First-principles data

Mg2S2SeZn (space group No. 36), (010) facet, Mg2S2SeZn-terminated, with Mg2S2SeZn beneath / r²SCAN / Zn surface-atom displacement along the outward normal, referenced to the slab center -0.54 Å / S surface-atom displacement along the outward normal, referenced to the slab center 0.09 Å / Mg surface-atom displacement along the outward normal, referenced to the slab center -0.46 Å / Se surface-atom displacement along the outward normal, referenced to the slab center 0.18 Å
Ba3Br4Cd4Sb4Sr (space group No. 6) / r²SCAN (remark: doubtful: it includes the strain energy of another functional's geometry) / ΔEf -1.37 eV/atom
Co3Cu3O8 (space group No. 12) / r2SCAN+U / atomic volume 9.4 Å^3/atom
CrO2Cl2 (space group P21), at 1 GPa / LC-ωPBE / computed VBM–CBM gap 8.85 eV
CsH2NaPd (space group No. 107), +1.5% biaxial strain in the (001) plane, other dimensions held / r²SCAN / lowest optical phonon frequency at Γ (imaginary shown as negative) -29.16 cm^-1
BeTe (space group F-43m) / B3PW91 / computed VBM–CBM gap 3.10 eV; vs measured: band gap 2.8 eV
AgIr2S4 (space group Fd-3m) / r²SCAN / modulus of elasticity in shear 30.9 GPa / Young's modulus 85.1 GPa / Poisson's ratio σ 0.38 / density ρ 7.94 g/cm³ / hydrostatic bulk modulus 115 GPa / universal elastic anisotropy index 0.20
AlGa2HfZn3 (space group No. 1) / r²SCAN / atomic volume 17.7 Å^3/atom